DFT results

DFT-r2SCAN run on WH2(11-20) slab (P63mc, hexagonal) finished: E_vac − E_F = 4.43 eV
DFT-r2SCAN run on BaSr2Au6 (P6/mmm, hexagonal) finished: worst-axis ρ_0λ = 33.5 ×10⁻¹⁶ Ω m²